Q: What does DFT (r2SCAN) give for monoclinic Sr3Nb2CS4 (P2/m, No. 10)?
A: The decomposition energy (negative if stable) is 87 meV/atom and the cohesive energy (E_coh) is 5.54 eV per atom.

Q: What does DFT (r2SCAN) give for orthorhombic La2In3N5 (Cmc2_1, No. 36)?
A: The decomposition energy (negative if stable) is 25 meV/atom.